r²SCAN gives Co$_2$InTa$_2$ in P4/mbm, no. 127 a net magnetic moment of 0.00 μB/atom.
When N3Na (R-3m) is measured, the density is 1.846 g/cm³ (hexagonal, 293 K) and a = 3.637, c = 15.209 Å (CsCl2I type). r²SCAN gives beta-N$_3$Na (R3m starting geometry) a density of 1.902 g/cm³, a mean distance to the nearest neighbour of 1.505 Å, a lattice constant a of 3.589 Å, a lattice constant c of 15.26 Å and a shortest distance from Na to another atom of 2.481 Å.